triclinic Li<sub>3</sub>BP<sub>2</sub>O<sub>8</sub> (P-1, no. 2) by r²SCAN → field gradient Vzz (B) 0.31 ×10²¹ V/m², field gradient's asymmetry (B) 0.75, quadrupole coupling size (B) 0.308 MHz, highest NQR line (B) 0.168 MHz
tetragonal barium orthotitanate (Ba<sub>2</sub>TiO<sub>4</sub>) (I4/mmm, no. 139) by r²SCAN → field gradient Vzz (Ba) -0.93 ×10²¹ V/m², field gradient's asymmetry (Ba) 0.00, quadrupole coupling size (Ba) 5.31 MHz, highest NQR line (Ba) 2.65 MHz, field gradient Vzz (Ti) -3.98 ×10²¹ V/m², field gradient's asymmetry (Ti) 0.00
monoclinic OsBa<sub>2</sub>LiN<sub>4</sub> (P2<sub>1</sub>/m, no. 11) by r²SCAN → field gradient Vzz (Li) 0.29 ×10²¹ V/m², field gradient's asymmetry (Li) 0.19, quadrupole coupling size (Li) 0.281 MHz, highest NQR line (Li) 0.141 MHz
monoclinic BiSn<sub>2</sub>Ca<sub>8</sub> (C2/m, no. 12) by r²SCAN → field gradient Vzz (Sn) 7.11 ×10²¹ V/m², field gradient's asymmetry (Sn) 0.40, field gradient Vzz (Bi) -25.7 ×10²¹ V/m², field gradient's asymmetry (Bi) 0.56, quadrupole coupling size (Bi) 262 MHz, highest NQR line (Bi) 42.5 MHz
monoclinic Co<sub>2</sub>Zr<sub>6</sub>N (P2<sub>1</sub>/c, no. 14) by r²SCAN → field gradient Vzz (Co) 5.57 ×10²¹ V/m², field gradient's asymmetry (Co) 0.13, quadrupole coupling size (Co) 56.6 MHz, highest NQR line (Co) 12.1 MHz, field gradient Vzz (N) -0.85 ×10²¹ V/m², field gradient's asymmetry (N) 0.53
orthorhombic Sn<sub>2</sub>Ag<sub>8</sub>Mg (Immm, no. 71) by r²SCAN → field gradient Vzz (Mg) 0.52 ×10²¹ V/m², field gradient's asymmetry (Mg) 0.70, quadrupole coupling size (Mg) 2.50 MHz, highest NQR line (Mg) 0.695 MHz, field gradient Vzz (Sn) -5.63 ×10²¹ V/m², field gradient's asymmetry (Sn) 0.31
hexagonal RuCo<sub>3</sub>Hf<sub>2</sub> (P6<sub>3</sub>/mmc, no. 194) by r²SCAN → field gradient Vzz (Hf) 1.31 ×10²¹ V/m², field gradient's asymmetry (Hf) 0.00, quadrupole coupling size (Hf) 107 MHz, highest NQR line (Hf) 22.8 MHz, field gradient Vzz (Co) 0.90 ×10²¹ V/m², field gradient's asymmetry (Co) 0.24
orthorhombic Cu<sub>2</sub>Y<sub>2</sub>O<sub>5</sub> (Pnma, no. 62) by r²SCAN → field gradient Vzz (Y) 8.54 ×10²¹ V/m², field gradient's asymmetry (Y) 0.51
rhombohedral InSc<sub>3</sub>Li<sub>4</sub>S<sub>8</sub> (R-3m, no. 166) by r²SCAN → field gradient Vzz (Sc) -0.166 ×10²¹ V/m², field gradient's asymmetry (Sc) 0.59, quadrupole coupling size (Sc) 0.881 MHz, highest NQR line (Sc) 0.182 MHz, field gradient Vzz (In) -0.24 ×10²¹ V/m², field gradient's asymmetry (In) 0.00
hexagonal AuUGe (P6<sub>3</sub>/mmc, no. 194) by r²SCAN → field gradient Vzz (Ge) -3.71 ×10²¹ V/m², field gradient's asymmetry (Ge) 0.32, quadrupole coupling size (Ge) 17.6 MHz, highest NQR line (Ge) 2.90 MHz
orthorhombic ordered Ba<sub>0.5</sub>Sr<sub>0.5</sub>NpO<sub>3</sub> (Cmmm, no. 65) by r2SCAN+U → field gradient Vzz (Ba) 18.0 ×10²¹ V/m², field gradient's asymmetry (Ba) 0.56, quadrupole coupling size (Ba) 103 MHz, highest NQR line (Ba) 54.1 MHz, field gradient Vzz (Sr) 9.15 ×10²¹ V/m², field gradient's asymmetry (Sr) 0.81
tetragonal AlCuPt<sub>2</sub>Y (I-4m2, no. 119) by r²SCAN → field gradient Vzz (Y) 8.47 ×10²¹ V/m², field gradient's asymmetry (Y) 0.00, field gradient Vzz (Cu) -0.78 ×10²¹ V/m², field gradient's asymmetry (Cu) 0.00, quadrupole coupling size (Cu) 4.16 MHz, highest NQR line (Cu) 2.08 MHz
cubic Pb<sub>2</sub>Ba<sub>6</sub>NF (Fm-3m, no. 225) by r2SCAN+rVV10 → field gradient Vzz (F) 0.00 ×10²¹ V/m²
tetragonal Sn<sub>2</sub>Au<sub>2</sub>Sr (P4/nmm, no. 129) by r²SCAN → field gradient Vzz (Sr) 1.56 ×10²¹ V/m², field gradient's asymmetry (Sr) 0.00, quadrupole coupling size (Sr) 11.5 MHz, highest NQR line (Sr) 1.91 MHz
trigonal PuBiBaO<sub>6</sub> (P-31c, no. 163) by r2SCAN+U → field gradient Vzz (Ba) -0.84 ×10²¹ V/m², field gradient's asymmetry (Ba) 0.00, quadrupole coupling size (Ba) 4.77 MHz, highest NQR line (Ba) 2.39 MHz, field gradient Vzz (Bi) 0.75 ×10²¹ V/m², field gradient's asymmetry (Bi) 0.01
orthorhombic CH<sub>7</sub>ClCuN<sub>2</sub>O<sub>6</sub> (Pnma, no. 62) by r2SCAN+U+rVV10 → field gradient Vzz (Cu) -10.6 ×10²¹ V/m², field gradient's asymmetry (Cu) 0.05, quadrupole coupling size (Cu) 56.3 MHz, highest NQR line (Cu) 28.1 MHz, field gradient Vzz (C) 4.36 ×10²¹ V/m², field gradient's asymmetry (C) 0.57